Calculated properties

1. Ra2 Se3 Sr1 in No. 164, radium-site vacancy: r2SCAN+rVV10 with HSE06 band edges zero phonon line (electron capture at charge -1) 1.98 eV, relaxation energy (electron capture at charge -1) 0.45 eV, mean phonon energy (electron capture at charge -1) 13 meV, lower bound on the Huang Rhys factor (electron capture at charge -1) 35.5, classical barrier to nonradiative capture (electron capture at charge -1) 1.28 eV, emission peak if radiative (electron capture at charge -1) 1.53 eV
2. O5 Rb1 Ti1 U1 in No. 15: r2SCAN+U energy above hull 41 meV/atom, density 5.49 g/cm³
3. Pt4Ni3 in R3, spins ferromagnetic: HSE06 volume 14.0 Å³ per atom
4. Ga4 Ge1 S7 in No. 7: r2SCAN (remark: signs depend on the cell's orientation) ions' part of the Pockels coefficient (r33) 4.41 pm/V, ions' part of the Pockels coefficient (r51) 1.33 pm/V, ions' part of the Pockels coefficient (r42) 0.12 pm/V, ions' part of the Pockels coefficient (r13) -0.17 pm/V, ions' part of the Pockels coefficient (r31) 0.41 pm/V, ions' part of the Pockels coefficient (r23) -0.47 pm/V
5. Cd3 O4 Zn1 in No. 31: HSE06 + SOC undoped Seebeck coefficient (900 K) -579 μV/K
6. Cr1 Ga2 Ir4 Sc1 in No. 123: r2SCAN + SOC orbital moments (spins along c, Cr) 0.032 μB, orbital moments (spins along a, Cr) 0.060 μB
7. CsAmTe2 in R-3m: r2SCAN+rVV10 band centre from the Fermi level (filled shells, Te 5s) -10.25 eV, electrons per atom (filled shells, Te 5p) 4.6, band centre from the Fermi level (filled shells, Te 5p) -1.70 eV
8. Se4 Ta3 Te2 in No. 8: HSE06+D3(BJ) theoretical band gap 0.00 eV
9. rhombohedral MgTiO$_{3}$(10-14)/cubic SrZrO$_{3}$(110) interface: r2SCAN+rVV10 work of separation 1.33 J/m², shortest distance across 1.90 Å, interface dipole 1.00 eV
10. Mg1 Pd14 Sb1 in No. 123: r2SCAN unscreened plasma energy of free electrons 3.89 eV, least unscreened plasma energy over polarisations 3.57 eV, plasmonic quality −ε1/ε2 at 633 nm 0.61, sunlight absorbed by an opaque piece 31 %, daylight through a 10 nm film 24 %, width of hyperbolic range 0.00 eV
11. Fe1 I4 Li2 in No. 111: r2SCAN+U+rVV10 nearest neighbours (Fe–I) 2.67 Å, nearest neighbours (Li–I) 2.74 Å
12. Ca2 O20 Si8 Th1 in No. 97, substitutional niobium impurity at the thorium site: DD-RSH-CAM transition level above valence band (+1/0) 3.85 eV, transition level below conduction band (+1/0) 5.51 eV
13. Gd2 Ge4 Ti3 in No. 62: r2SCAN net magnetic moment 1.85 μB per atom
14. NbVSnC in P-3m1: r2SCAN field gradient Vzz (Nb) 2.39 ×10²¹ V/m², field gradient's asymmetry (Nb) 0.00, quadrupole coupling size (Nb) 18.5 MHz, highest NQR line (Nb) 3.09 MHz, field gradient Vzz (V) 1.83 ×10²¹ V/m², field gradient's asymmetry (V) 0.00
15. Cu1 La1 Se1 Sr1 Te2 in No. 63: r2SCAN+rVV10 and r2SCAN mean longitudinal polar phonon 20 meV
16. Cd3Be2Se4Te in R3m, +1% uniaxial strain along [0001]: mBEEF theoretical band gap 0.54 eV